r²SCAN+rVV10 predicts that Ca$_{4}$BiNTe [Cmcm] (temp. 300 K) has a phonon frequency at which cumulative κ$_{lat}$ reaches 50% of the total of 37 cm-1 and a phonon frequency at which cumulative κ$_{lat}$ reaches 90% of the total of 200 cm-1.
DFT (r2SCAN) predicts that Ba$_{2}$Sc$_{2}$(B$_{2}$O$_{5}$)(BO$_{3}$)$_{2}$ [C2/c] has a distance between the nearest boron and oxygen atoms of 1.35 Å, a distance between the nearest scandium and oxygen atoms of 2.06 Å and a distance between the nearest barium and oxygen atoms of 2.71 Å.
DFT (r2SCAN) gives yttrium magnesium iridium silicide (Y$_{2}$MgIr$_{4}$Si$_{3}$) [P$\bar{4}$m2] a K$_{0}$ of 171 GPa.
DFT (r2SCAN) predicts that the Ta-Nb-Al compound TaNb$_{4}$Al [C2/m] has an average Bader volume of Ta of 19.0 Å3, an average Bader volume of Nb of 18.0 Å3 and an average Bader volume of Al of 15.9 Å3.
DFT (r2SCAN) predicts that RbAgSeO4 [P63] has an average Bader volume of Rb of 27.0 Å3, an average Bader volume of Ag of 22.9 Å3, an average Bader volume of Se of 8.6 Å3 and an average Bader volume of O of 17.0 Å3.
PBE0 gives MgTe$_{2}$O$_{5}$ [Pbcn] a calculated E$_{g}$ of 4.11 eV.
DFT (LDA) predicts that HfZrN$_{2}$O [I4mm] has a lowest zone-center optical phonon frequency (negative if imaginary) of 162.2 cm-1.
r²SCAN+U predicts that AgCoInF6 [P-31c] has an n-type DOS effective mass of 0.34 m₀, a N$_{C}$ (300 K) of 5e+18 cm^-3, a CB1–CB2 separation within the CBM spin channel of 1.16 eV, an energy separation to the opposite-spin conduction band minimum of 0.07 eV, a hole effective mass m$_{p}$* of 7.1 m₀ and a valence band DOS mass of 14 m₀.
DFT (PBEsol) predicts that Pb$_{4}$Ga$_{4}$GeS$_{12}$ [P$\bar{4}$2$_{1}$c] (+2.4% equibiaxial strain in (001)) (remark: without LO-TO splitting) has a highest phonon wavenumber at q = 0 (without LO–TO splitting) of 387 cm-1.
r²SCAN+rVV10 gives the Rb-Li-Al-Bi compound Rb$_{2}$LiAlBi$_{2}$ [Ibam] a modulus of the lithium nuclear quadrupole coupling e²Qq/h of 0.068 MHz, a highest zero-field quadrupole resonance frequency of the Li nuclei of 0.036 MHz, an Al-site V$_{zz}$ of 0.43 ×10²¹ V/m², an EFG asymmetry parameter η at the Al site of 0.12, a modulus of the aluminum nuclear quadrupole coupling e²Qq/h of 1.53 MHz and a highest zero-field quadrupole resonance frequency of the Al nuclei of 0.458 MHz.
r²SCAN+rVV10 gives rubidium silver cadmium sulfide (RbAgCdS$_{2}$) [Cmme] a hull distance of 9 meV atom⁻¹, an E$_{coh}$ of 3.11 eV atom⁻¹ and a crystallographic density D$_{x}$ of 4.71 g/cm³.
DFT (r2SCAN) predicts that S incorporated on the Se sublattice (S$_{\mathrm{Se}}$) in lanthanum platinum selenide (La$_{2}$PtSe) [R$\bar{3}$m] (1 in every 7 substituted) has a substitutional energy of -0.19 eV.
r²SCAN+U shifted to the HSE06 gap predicts that MgMn3CrO8 [Cm] has a principal refractive index at 589 nm (28° from a) of 2.26, a refractive index (589 nm, 61° from c) of 2.30 and a refractive index for 589 nm light polarised parallel to the b-axis of 2.38.
r²SCAN+rVV10 predicts that palladium titanium sulfide (PdTi$_{2}$S$_{6}$) [P$\bar{1}$] (temp. 300 K) has a lattice thermal conductivity κ$_{L}$ of an individual 100 nm crystallite along the a axis of 12 W/(m·K), a b-axis lattice thermal conductivity of a single 100 nm grain of 1.6 W/(m·K) and a c-axis lattice thermal conductivity of a single 100 nm grain of 4.0 W/(m·K).
DFT (r2SCAN) predicts that strontium manganese phosphide (SrMn$_{2}$P$_{2}$) [I4/mmm] (temp. 300 K) has a median mean free path of heat carriers of 17 nm, a median group velocity v$_{g}$ of the heat carriers of 2.5 km/s and a median τ of heat-carrying phonons of 7.0 ps.
r²SCAN+rVV10 gives a film of orthorhombic TiSi(001) on half-Heusler ThNiSn(110) (remark: this method failed a lab check: work of separation) a W$_{sep}$ of 2.62 J m-2.